Calculated properties

Within MACE-MPA-0 (machine-learned potential), CaGeTe2O8 [R-3m, No. 166] is found to have a conventional cell volume (hexagonal axes) of 545.2 Å³, a number of formula units Z of 3 and a volume per atom of 15.14 Å³.
ZrAgPdSn [F-43m] was studied in HSE06, where its unit cell volume equals 297.5 Å³ and its number of formula units Z equals 4.
Within rigid-ion Morse (force field), TiSn2O6 [C2, No. 5] is found to have a cell volume of 226.7 Å³ and a number of atoms in the cell of 18.
Within r²SCAN, Ba3Ca4Au4 [Immm, No. 71] is found to have a unit cell volume of 728.9 Å³, a number of formula units Z of 2 and a volume per atom of 33.13 Å³.
Zr2(CN2)N2 [P-3m1, No. 164] was studied in r2SCAN+rVV10, where its cell volume (Z = 1) equals 87.36 Å³.
Within r2SCAN+U, layered perovskite K2NiF4 is found to have a conventional cell volume (Z = 2) of 209.6 Å³.
Within r2SCAN+D3(BJ)-ATM, NaLuSb2O6 [R3, No. 146] is found to have a unit-cell volume (hexagonal axes, 30 atoms) of 426.8 Å³.
Within PET-OMat-S (machine-learned potential), Fe2Co2Pd [I4mm, No. 107] is found to have a conventional cell volume of 123.2 Å³, a number of atoms in the cell of 10 and a volume per atom of 12.32 Å³.
Within r²SCAN, CeNi2Al5 [Immm, No. 71] is found to have a unit cell volume (16 atoms) of 266.1 Å³ and a volume per atom of 16.63 Å³.
PbSi7C2Ge6 [Imm2, No. 44] was studied in HSE06, where its volume of the unit cell equals 601.4 Å³, its number of atoms in the cell equals 32 and its volume per atom equals 18.79 Å³.
Within r²SCAN, Sr2IrCu [R3m] is found to have a volume of the conventional unit cell (hexagonal axes, Z = 3) of 374.1 Å³.
Pt3In [P6_3/mmc, No. 194] was studied in r2SCAN+rVV10, where its unit-cell volume equals 128.5 Å³ and its number of formula units Z equals 2.
Within GGA-PBEsol, Ir2Ni6GeSi3 [Pm] is found to have a unit-cell volume of 139.8 Å³ and a number of atoms in the cell of 12.
Within r2SCAN+D3(BJ), SeO2 [Pmc2_1, No. 26] is found to have a unit cell volume of 169.9 Å³ and a number of atoms in the cell of 12.
InBi [P4/mmm] was studied in PET-OMAD-S (machine-learned potential), where its volume of the unit cell equals 56.81 Å³, its number of formula units Z equals 1 and its volume per atom equals 28.41 Å³.
Within GGA-PBEsol, UAsTe [P4/nmm, No. 129] is found to have a cell volume V (6 atoms) of 143.2 Å³ and a volume per atom of 23.87 Å³.
α-Mn2O3 [Pbca, No. 61] was studied in r2SCAN+U, where its volume of the conventional unit cell (Z = 16) equals 848.8 Å³.
ScMnGa [P4/nmm, No. 129] was studied in r²SCAN, where its unit cell volume (6 atoms) equals 107.9 Å³.
Zr5Te4 [I4/m, No. 87] was studied in SevenNet-0 (machine-learned potential), where its unit cell volume equals 461.3 Å³ and its number of atoms in the cell equals 18.
TaNbW2Ru4Co8 [I4mm, No. 107] was studied in GGA-PBEsol, where its cell volume equals 394.4 Å³, its number of formula units Z equals 2 and its volume per atom equals 12.32 Å³.
AlLuO3 [P3m1] was studied in revPBE, where its cell volume V equals 62.51 Å³, its number of atoms in the cell equals 5 and its volume per atom equals 12.50 Å³.
SrCrMn2F8 [Cmmm, No. 65] was studied in HSE06 (remark: not the ground state), where its unit cell volume equals 356.4 Å³ and its number of atoms in the cell equals 24.
Within LDA, YScAs2 [R-3m, No. 166] is found to have a unit cell volume (hexagonal axes) of 253.3 Å³ and a number of atoms in the cell of 12.
Within r²SCAN, antifluorite Mg2Ge [Fm-3m] is found to have a volume of the unit cell of 256.7 Å³ and a number of atoms in the cell of 12.